Computed values

[GGA-PBEsol] CsErS2 (R-3m), +1.2% biaxial strain in the (0001) plane: largest on-site spin moment = 2.775 Bohr magnetons, E(ε) − E(0) = 1.962 meV/atom, average of the two in-plane principal stresses (tension taken as positive) = 0.936 GPa
[SCAN+rVV10] FeCuAl (P4/nmm), spins up-up-down-down: largest on-site spin moment = 2.216 Bohr magnetons
[GAM] RbOsBr6 (R-3m), at 1 GPa: largest on-site spin moment = 1.941 Bohr magnetons
[rVV10] C10H24N2NiO6 (C2), at 2 gigapascals: largest on-site spin moment = 1.593 Bohr magnetons